Calculated properties

[DFT (r2SCAN)] Zr3Pd2PtIn3 (P-62m), (11-21) surface, ending in half a plane of Pt over In: work function = 4.33 eV
[DFT (r2SCAN)] LiEu4C3N6I3 (10-10) (P6_3/mmc), top layer I, then 2 Eu: work function = 2.03 eV
[DFT (r2SCAN)] PbPrNa (10-10) (P6_3/mmc): work function = 1.95 eV
[DFT (r2SCAN)] LaMn2Si2B (P4/mmm), (101) surface, ending in half a plane of MnB over Si: work function = 4.24 eV
[r2SCAN+rVV10] SrZnBi2 (I4/mmm), (101) surface: work function = 3.81 eV
[DFT (r2SCAN)] In2PtRhBa (100) (P4/nmm), film thickness 9.3 Å: work function = 3.51 eV
[HISS+SOC] Ta2NiGe (P21/m), (010) surface, 7.2 Å film: work function = 4.35 eV
[DFT (r2SCAN)] LuZrSb (I4/mmm), (110) surface, ending in half a plane of Zr over LuSb: work function = 3.51 eV
[DFT (r2SCAN)] D023 hafnium trialuminide (101), top layer Al, then Al, Al and Hf: work function = 4.71 eV
[DFT (PBEsol)] Ca4AgCuN2 (Amm2), (010) surface, 5.3 Å film: work function = 3.02 eV
[DFT (r2SCAN)] Ru4Ta3Li (101) (I4/mmm): work function = 4.04 eV
[DFT (r2SCAN)] C15 Rh2La (100), top layer 2 Rh, then La: work function = 3.83 eV